Formula & Symmetry & Theory & Result \\
\hline
La3Cu4Si4 & Immm & r²SCAN & bare conduction-electron plasma energy E$_{p}$ 3.21 eV; smallest principal value of unscreened ħω_p 2.35 eV; lowest volume plasmon energy E$_{p}$ 14.26 eV; solar absorptance α$_{s}$ (opaque) 49 %; daylight transmittance of a 10 nm film 30 %; width of the energy range where the principal components of Re ε differ in sign 0.00 eV \\
triclinic V$_{2}$Pd$_{3}$Au$_{2}$ & P$\bar{1}$ & r²SCAN & Drude plasma energy ħΩ_p 2.85 eV; root-mean-square Fermi velocity 2.61 ×10⁵ m/s; electrical resistivity times electron MFP 17.8 ×10⁻¹⁶ Ω m²; min. plasma freq. 2.33 eV; maximum plasma frequency 3.37 eV; best-axis ρλ 14.0 ×10⁻¹⁶ Ω m² \\